First-principles data

- ZnZrN2 [I-42d]: PET-OMat-S (machine-learned potential) directionally averaged lattice thermal conductivity κL at 300 K 17.30 W/(m K), lattice thermal conductivity perpendicular to the c axis at 300 K 16.75 W/(m K), κL along the c axis at 300 K 18.39 W/(m K), isotopically pure lattice thermal conductivity κ_pure at 300 K, averaged over x, y and z 18.01 W/(m K)
- LiO [P-62m], +3% uniaxial strain along [1-100]: r2SCAN directionally averaged lattice thermal conductivity κL at 300 K 6.829 W/(m K), lattice thermal conductivity perpendicular to the c axis at 300 K 5.785 W/(m K), κL along the c axis at 300 K 8.918 W/(m K), isotopically pure lattice thermal conductivity κ_pure at 300 K, averaged over x, y and z 6.856 W/(m K)
- CdHg4Te5 [Imm2]: PBEsol (remark: doubtful) directionally averaged lattice thermal conductivity κL at 300 K 1.380 W/(m K), isotopically pure lattice thermal conductivity κ_pure at 300 K, averaged over x, y and z 1.383 W/(m K)
- Ga3PAsSb [Imm2]: PBEsol (remark: doubtful) directionally averaged lattice thermal conductivity κL at 300 K 18.79 W/(m K), isotopically pure lattice thermal conductivity κ_pure at 300 K, averaged over x, y and z 19.18 W/(m K)